First-principles data

amorphous HfAl2O5, O vacancy, mean over sites by HSE06 (remark: this method missed its lab check; a learned potential made the glass; only 4 of 12 sites gave a value) → vertical level above valence band (charge 0 to -1) 6.34 eV, vertical level below conduction band (charge 0 to -1) -0.46 eV
O0.6Ga0.4 glass, Ca_Ga defect, averaged over sites by HSE06 (remark: this method missed its lab check; a learned potential made the glass) → vertical level above valence band (charge 0 to -1) 2.67 eV, vertical level below conduction band (charge 0 to -1) 1.06 eV
O0.6667Zr0.3333 glass, Yb_Zr defect, averaged over sites by HSE06 (remark: this method missed its lab check; a learned potential made the glass; only 1 of 6 sites gave a value) → vertical level above valence band (charge -1 to 0) 0.05 eV, vertical level below conduction band (charge -1 to 0) 5.21 eV
O0.6667Hf0.1667Si0.1667 glass, Ru_i defect, averaged over sites by HSE06 (remark: this method missed its lab check; a learned potential made the glass) → vertical level above valence band (charge +1 to 0) 5.27 eV, vertical level below conduction band (charge +1 to 0) 0.68 eV, vertical level above valence band (charge 0 to +1) 2.24 eV, vertical level below conduction band (charge 0 to +1) 3.70 eV
O0.6364La0.1818Hf0.1818 glass, Pb_Hf defect, averaged over sites by HSE06 (remark: this method missed its lab check; a learned potential made the glass; only 2 of 6 sites gave a value) → vertical level above valence band (charge +1 to 0) 2.25 eV, vertical level below conduction band (charge +1 to 0) 3.03 eV
O0.6Sr0.2Ti0.2 glass, Cu_i defect, averaged over sites by HSE06 (remark: this method missed its lab check; a learned potential made the glass) → vertical level above valence band (charge +3 to +2) 2.01 eV, vertical level below conduction band (charge +3 to +2) 2.79 eV, vertical level above valence band (charge +2 to +1) 3.50 eV, vertical level below conduction band (charge +2 to +1) 1.30 eV, vertical level above valence band (charge +1 to +2) 0.50 eV, vertical level below conduction band (charge +1 to +2) 4.31 eV
O0.6667Sn0.3333 glass, Cu_i defect, averaged over sites by HSE06 (remark: this method missed its lab check; a learned potential made the glass; often inside a band) → vertical level above valence band (charge +2 to +3) -0.56 eV, vertical level below conduction band (charge +2 to +3) 2.86 eV
O0.4545Hf0.1818Si0.1818N0.1818 glass, S_O defect, averaged over sites by HSE06 (remark: this method missed its lab check in oxides; a learned potential made the glass) → vertical level above valence band (charge +1 to 0) 2.04 eV, vertical level below conduction band (charge +1 to 0) 2.30 eV
amorphous Zr2Al2O7, interstitial Br, mean over sites by HSE06 (remark: this method missed its lab check; a learned potential made the glass; only 3 of 6 sites gave a value) → vertical level above valence band (charge -1 to 0) 0.30 eV, vertical level below conduction band (charge -1 to 0) 4.99 eV
O0.5556Na0.2222Si0.2222 glass, Ce_Si defect, averaged over sites by HSE06 (remark: this method missed its lab check; a learned potential made the glass; HSE06 spreads holes too much in silica; only 3 of 6 sites gave a value) → vertical level above valence band (charge +1 to 0) 2.30 eV, vertical level below conduction band (charge +1 to 0) 2.91 eV
amorphous InGaZnO4, As on In's site, mean over sites by HSE06 (remark: this method missed its lab check; a learned potential made the glass) → vertical level above valence band (charge +1 to +2) 0.57 eV, vertical level below conduction band (charge +1 to +2) 2.12 eV, vertical level above valence band (charge 0 to +1) 0.30 eV, vertical level below conduction band (charge 0 to +1) 2.42 eV
O0.6667Zr0.1667Si0.1667 glass, Fe_Si defect, averaged over sites by HSE06 (remark: this method missed its lab check; a learned potential made the glass) → vertical level above valence band (charge 0 to -1) 3.05 eV, vertical level below conduction band (charge 0 to -1) 2.52 eV, vertical level above valence band (charge -1 to 0) 0.36 eV, vertical level below conduction band (charge -1 to 0) 5.17 eV, vertical level above valence band (charge -1 to -2) 5.15 eV, vertical level below conduction band (charge -1 to -2) 0.40 eV